Calculated properties

F₆H₈N₂Ti [P3̄m1, trigonal] by HSE06+BSE -> binding energy of the lowest zero-momentum exciton 3.502 eV, optical gap (lowest bright exciton) 4.774 eV, refractive index at 589 nm including excitonic effects 1.601
C6H2B2Cl2O4 [P-1], at 6 GPa by HSE06+BSE -> binding energy of the lowest zero-momentum exciton 1.018 eV, optical gap (lowest bright exciton) 3.314 eV, refractive index at 589 nm including excitonic effects 2.056